First-principles data

In2Se [Cmcm]
functional: PET-OMat-S (machine-learned potential)
unit cell volume (12 atoms): 344.8 Å³